{"formula": "InIr2Sr2Si", "sg": "#99", "xc": "r²SCAN", "E above hull [meV atom⁻¹]": 71, "cohesive energy of the solid [eV per atom]": 4.76, "electronic density of states at the Fermi level N(EF) [per eV per atom]": 0.46, "γ_band [mJ/(mol K²)]": 6.42, "ρ [g/cc]": 7.99, "spin-orbit-corrected formation energy per atom [eV per atom]": -0.595}
{"formula": "IrLaCl", "sg": "#164", "xc": "r2SCAN+rVV10", "E above hull [meV atom⁻¹]": 52, "cohesive energy of the solid [eV per atom]": 6.05, "electronic density of states at the Fermi level N(EF) [per eV per atom]": 0.22, "γ_band [mJ/(mol K²)]": 1.56, "ρ [g/cc]": 7.58, "spin-orbit-corrected formation energy per atom [eV per atom]": -1.661}
{"formula": "IrNi3Ge4", "sg": "#6", "xc": "r²SCAN", "E above hull [meV atom⁻¹]": 8, "cohesive energy of the solid [eV per atom]": 4.87, "electronic density of states at the Fermi level N(EF) [per eV per atom]": 0.28, "γ_band [mJ/(mol K²)]": 5.20, "ρ [g/cc]": 9.82, "spin-orbit-corrected formation energy per atom [eV per atom]": -0.287}
{"formula": "perovskite calcium ruthenium trioxide (CaRuO3)", "xc": "r²SCAN", "E above hull [meV atom⁻¹]": 0.0, "cohesive energy of the solid [eV per atom]": 5.46, "electronic density of states at the Fermi level N(EF) [per eV per atom]": 0.37, "γ_band [mJ/(mol K²)]": 4.35, "ρ [g/cc]": 5.54, "measured": "Sommerfeld coefficient 84 mJ/(mol K²) (polycrystal, specific heat)"}
{"formula": "Ga3RhSr", "sg": "#194", "xc": "r²SCAN", "E above hull [meV atom⁻¹]": 120, "cohesive energy of the solid [eV per atom]": 3.69, "electronic density of states at the Fermi level N(EF) [per eV per atom]": 0.58, "γ_band [mJ/(mol K²)]": 6.85, "ρ [g/cc]": 6.65}
{"formula": "TaTiSi2P2", "sg": "#99", "xc": "r²SCAN", "E above hull [meV atom⁻¹]": 84, "cohesive energy of the solid [eV per atom]": 5.49, "electronic density of states at the Fermi level N(EF) [per eV per atom]": 0.24, "γ_band [mJ/(mol K²)]": 3.48, "ρ [g/cc]": 6.45, "spin-orbit-corrected formation energy per atom [eV per atom]": -0.694}
{"formula": "HgCu3Cs2F12", "sg": "#12", "xc": "r²SCAN", "E above hull [meV atom⁻¹]": 0.0, "cohesive energy of the solid [eV per atom]": 3.42, "electronic density of states at the Fermi level N(EF) [per eV per atom]": 0.22, "γ_band [mJ/(mol K²)]": 9.4, "ρ [g/cc]": 5.23, "spin-orbit-corrected formation energy per atom [eV per atom]": -2.083}
{"formula": "Ni2Y2Si2C", "sg": "#12", "xc": "r²SCAN", "E above hull [meV atom⁻¹]": 92, "cohesive energy of the solid [eV per atom]": 5.60, "electronic density of states at the Fermi level N(EF) [per eV per atom]": 0.60, "γ_band [mJ/(mol K²)]": 9.94, "ρ [g/cc]": 5.58}
{"formula": "Ir9CrV2", "sg": "#123", "xc": "r²SCAN", "E above hull [meV atom⁻¹]": 19, "cohesive energy of the solid [eV per atom]": 6.85, "electronic density of states at the Fermi level N(EF) [per eV per atom]": 0.64, "γ_band [mJ/(mol K²)]": 18.2, "ρ [g/cc]": 18.86, "spin-orbit-corrected formation energy per atom [eV per atom]": -0.434}
{"formula": "ZnAl2", "sg": "Pnma", "xc": "r²SCAN", "E above hull [meV atom⁻¹]": 43, "cohesive energy of the solid [eV per atom]": 2.84, "electronic density of states at the Fermi level N(EF) [per eV per atom]": 0.34, "γ_band [mJ/(mol K²)]": 2.40, "ρ [g/cc]": 4.24}
{"formula": "Y8Au3Te4Se", "sg": "R-3m", "xc": "r2SCAN+rVV10", "E above hull [meV atom⁻¹]": 55, "cohesive energy of the solid [eV per atom]": 5.05, "electronic density of states at the Fermi level N(EF) [per eV per atom]": 0.68, "γ_band [mJ/(mol K²)]": 25.6, "ρ [g/cc]": 7.20, "spin-orbit-corrected formation energy per atom [eV per atom]": -1.386}
{"formula": "PbFeB2O6", "sg": "#148", "xc": "r2SCAN+U", "E above hull [meV atom⁻¹]": 54, "electronic density of states at the Fermi level N(EF) [per eV per atom]": 0.06, "γ_band [mJ/(mol K²)]": 1.4, "ρ [g/cc]": 5.88, "spin-orbit-corrected formation energy per atom [eV per atom]": -2.005}